Simulation summary

When Pb2YNbO6 in Fm-3m is calculated with GGA-PBEsol, the unit cell volume is 578.0 Å³ and the number of atoms in the cell is 40.
When body-centered cubic columbium is calculated with DFT-LDA, the unit cell volume is 34.74 Å³, the number of atoms in the cell is 2 and the volume per atom is 17.37 Å³.
We ran GGA-PBEsol on ZrNb6Au in #38 and found that its unit cell volume (16 atoms) is 285.7 Å³.
We ran rev-vdW-DF2 on ZrSnS3Se in #156 and found that its unit cell volume (6 atoms) is 141.4 Å³.
When Ca3ZrPd4 in #123 is calculated with MACE-MPA-0 (machine-learned potential), the unit cell volume (Z = 1) is 171.1 Å³.
We ran GGA-PBE on CoZrO3 in #161 (remark: doubtful) and found that its unit cell volume (hexagonal axes) is 350.0 Å³ and its number of atoms in the cell is 30.
We ran GGA-PBEsol on Zr6Al3CN2 in #12 and found that its unit cell volume (24 atoms) is 392.0 Å³.
When tin(IV) oxide in #152 is calculated with DFT-LDA, the unit cell volume is 128.3 Å³ and the number of atoms in the cell is 9.
When ZnIn4P4S in R3m is calculated with r2SCAN+rVV10, the unit cell volume (hexagonal axes) is 732.9 Å³ and the number of formula units Z is 3.
We ran r2SCAN+rVV10 on MnScInTe3 in #63 and found that its unit cell volume (Z = 4) is 697.9 Å³.
We ran GGA-PBEsol on Cs2Ca2AsP in #99 and found that its unit cell volume is 208.0 Å³, its number of formula units Z is 1 and its volume per atom is 34.67 Å³.
We ran PET-OMat-S (machine-learned potential) on CaNi3In2 in #191 and found that its unit cell volume is 107.9 Å³ and its number of formula units Z is 1.
When ErAuAg in #107 is calculated with MACE-MPA-0 (machine-learned potential), the unit cell volume (6 atoms) is 125.5 Å³.
We ran r²SCAN on alpha-caesium antimony chloride in #164 and found that its unit cell volume (14 atoms) is 473.5 Å³ and its volume per atom is 33.82 Å³.
We ran r²SCAN on Ba2CN2BrCl in Cm and found that its unit cell volume (14 atoms) is 363.1 Å³ and its volume per atom is 25.94 Å³.
When MoWTiHf2N5 in #44 is calculated with MACE-MPA-0 (machine-learned potential), the unit cell volume (20 atoms) is 218.5 Å³.
When LaLuCu2O6 in #155 is calculated with SevenNet-l3i5 (machine-learned potential), the unit cell volume (hexagonal axes) is 337.2 Å³, the number of formula units Z is 3 and the volume per atom is 11.24 Å³.
We ran PET-MAD-S 1.6 (machine-learned potential) on ordered RuGe0.5Si0.5 in #4 and found that its unit cell volume is 110.1 Å³, its number of atoms in the cell is 8 and its volume per atom is 13.76 Å³.
We ran GFN1-xTB (tight binding) on spinel ZnGa2O4 in Fd-3m and found that its unit cell volume is 654.3 Å³, its number of atoms in the cell is 56 and its volume per atom is 11.68 Å³.
We ran GGA-PBEsol on Mg5OSe4 in #71 and found that its unit cell volume is 360.2 Å³, its number of formula units Z is 2 and its volume per atom is 18.01 Å³.
We ran r²SCAN on HfMnAuRh in #216 and found that its unit cell volume (16 atoms) is 269.1 Å³.
We ran GGA-PBEsol on TaMo2WAs6 in #8 and found that its unit cell volume is 345.3 Å³ and its number of formula units Z is 2.
We ran HSE on Ba2CaSnTe4 in #10 and found that its unit cell volume (8 atoms) is 303.1 Å³.
When LuScPd2 in Immm is calculated with GGA-PBEsol, the unit cell volume (Z = 2) is 147.8 Å³.
When Ba3Ta2Se9 in #14 is calculated with HSE, the unit cell volume is 1644 Å³ and the number of atoms in the cell is 56.
When WMoSe4 in Cmm2 is calculated with r2SCAN+rVV10, the unit cell volume is 252.1 Å³ and the number of formula units Z is 2.
When UMgAl3 in #65 is calculated with r²SCAN, the unit cell volume is 404.6 Å³, the number of formula units Z is 4 and the volume per atom is 20.23 Å³.
When Ag2PbSe3 in #36 is calculated with GGA-PBEsol, the unit cell volume (24 atoms) is 670.3 Å³.
When ZnTiO2Cl2 in Pmm2 is calculated with PBE+D3(BJ), the unit cell volume (6 atoms) is 100.1 Å³.
We ran SevenNet-0 (machine-learned potential) on MoWMnAl in #216 and found that its unit cell volume (Z = 4) is 233.8 Å³.
We ran MACE-MPA-0 (machine-learned potential) on iron monoaluminide in #221 and found that its unit cell volume is 23.33 Å³, its number of formula units Z is 1 and its volume per atom is 11.67 Å³.
When δ-aluminium oxide hydroxide in #31 is calculated with r²SCAN, the unit cell volume is 56.40 Å³ and the number of atoms in the cell is 8.